Simulation summary

formula  space group  system  functional  remark  result
Mg2CdO3  No. 164  F-for-O substitution (F_O), on the 1b lattice site at 0, 0, 0.5  r2SCAN with HSE06 band edges  further charges may be stable  transition level above valence band (+1/0) 3.62 eV; transition level below conduction band (+1/0) 0.03 eV
BaGa(BO3)F2  No. 176  F vacancy (V_F)  r2SCAN with HSE06 band edges  -  transition level above valence band (+1/-1) 5.00 eV; transition level below conduction band (+1/-1) 2.21 eV
Y3CuSiS7  No. 173  Mg-for-Cu substitution (Mg_Cu)  HSE06  further charges may be stable  transition level above valence band (+1/0) 2.71 eV; transition level below conduction band (+1/0) 0.04 eV
chalcopyrite AgAlS2  -  Al on the S site (Al_S)  HSE06  further charges may be stable  transition level above valence band (+3/+1) 0.89 eV; transition level below conduction band (+3/+1) 2.27 eV; transition level above valence band (+1/0) 1.76 eV; transition level below conduction band (+1/0) 1.40 eV; transition level above valence band (0/-1) 2.16 eV; transition level below conduction band (0/-1) 0.99 eV
In2Se3  No. 9  Se on the In site (Se_In), site at 0.03 0.26 0.5, multiplicity 4, Wyckoff letter a  DD-RSH-CAM  further charges may be stable  transition level above valence band (+3/0) 0.54 eV; transition level below conduction band (+3/0) 1.28 eV; transition level above valence band (0/-1) 0.67 eV; transition level below conduction band (0/-1) 1.14 eV
zircon-type ScAsO4  No. 141  H interstitial (H_i)  r2SCAN with HSE06 band edges  further charges may be stable  transition level above valence band (+1/-1) 4.34 eV; transition level below conduction band (+1/-1) 1.66 eV
Mg2HfO4  No. 12  Li-for-Mg substitution (Li_Mg)  r2SCAN with HSE06 band edges  further charges may be stable  transition level above valence band (0/-1) 1.36 eV; transition level below conduction band (0/-1) 4.13 eV
ferroelectric LiNbO3  R3c  Cr on Li's site  r2SCAN with HSE06 band edges  further charges may be stable  transition level above valence band (+5/+4) 1.32 eV; transition level below conduction band (+5/+4) 3.71 eV; transition level above valence band (+4/+3) 1.45 eV; transition level below conduction band (+4/+3) 3.58 eV; transition level above valence band (+3/+2) 1.89 eV; transition level below conduction band (+3/+2) 3.14 eV
InGaZnO4  No. 10  N–vacancy complex (N_O–V_Zn), atomically ordered alloy  HSE06  N_O–v_Zn(+2) can rearrange into a lower defect; the host may rearrange around N_O–v_Zn(+2); the host may rearrange around N_O–v_Zn(+1); N_O–v_Zn can rearrange into a lower defect  transition level above valence band (+2/+1) 1.92 eV; transition level below conduction band (+2/+1) 1.06 eV
La5O2NS4  No. 12  C-for-O substitution (C_O), Wyckoff site 4i, x = 0.5, y = 0, z = 0.09  r2SCAN with HSE06 band edges  further charges may be stable  transition level above valence band (-1/-2) 1.58 eV; transition level below conduction band (-1/-2) 0.69 eV
2H-WS2  -  Ti-for-W substitution (Ti_W)  HSE06  -  transition level above valence band (0/-1) 0.30 eV; transition level below conduction band (0/-1) 1.29 eV; transition level above valence band (-1/-2) 0.90 eV; transition level below conduction band (-1/-2) 0.68 eV
HfTiO4  I41/a  Al on Hf's site  HSE06  further charges may be stable  transition level above valence band (+1/-1) 0.92 eV; transition level below conduction band (+1/-1) 4.05 eV
orthorhombic AgInS2  -  S on the In site (S_In)  HSE06  -  transition level above valence band (+1/0) 0.29 eV; transition level below conduction band (+1/0) 1.32 eV; transition level above valence band (0/-1) 0.94 eV; transition level below conduction band (0/-1) 0.67 eV
InAlTe3  No. 9  Te vacancy (V_Te), site at 0.39 0.43 0.65, multiplicity 4, Wyckoff letter a  DD-RSH-CAM  further charges may be stable  transition level above valence band (+2/0) 0.11 eV; transition level below conduction band (+2/0) 1.71 eV; transition level above valence band (0/-1) 1.56 eV; transition level below conduction band (0/-1) 0.27 eV; transition level above valence band (-1/-2) 1.68 eV; transition level below conduction band (-1/-2) 0.15 eV
LaY3O6  C2  Y vacancy, site 4c at 0.25 0.03 0.53  HSE06  -  transition level above valence band (+3/+2) 0.75 eV; transition level below conduction band (+3/+2) 4.44 eV
ZnGa2S4  No. 111  native Ga interstitial (Ga_i)  r2SCAN with HSE06 band edges  -  transition level above valence band (+3/+1) 1.97 eV; transition level below conduction band (+3/+1) 1.20 eV; transition level above valence band (+1/0) 2.77 eV; transition level below conduction band (+1/0) 0.40 eV; transition level above valence band (0/-1) 3.02 eV; transition level below conduction band (0/-1) 0.15 eV